First-principles data

## KNaGeO3 [Pna21], (100) surface, ending in Na (out of KNaGeO) over O, KGeO (out of KNaGeO), O, O and KNaGeO, from the bulk band edges
HSE06 results
surface ionization energy: 5.5 eV